DFT results

| formula | symmetry | case | theory | remark | result |
|---|---|---|---|---|---|
| KCrSe2 | R-3m | at 600 K | DFT (r2SCAN) | - | a-axis κ_ph within one 100 nm crystallite 3.2 W m-1 K-1; b-axis lattice thermal conductivity of a single 100 nm grain 3.2 W m-1 K-1; κ_L along c in a single 100 nm grain 1.7 W m-1 K-1 |
| ordered Mg0.5Zn0.5Se | Pmn2_1 | Se vacancy defect, on the 2a site, fractional coordinates 0, 0.43, 0.13 | hybrid DFT (HSE06) | further charges may be stable | (0/+2) thermodynamic transition level above the valence band edge 1.63 eV; (0/+2) thermodynamic transition level below the conduction band edge 1.38 eV; (-2/0) thermodynamic transition level above the valence band edge 3.01 eV; (-2/0) thermodynamic transition level below the conduction band edge 0.00 eV |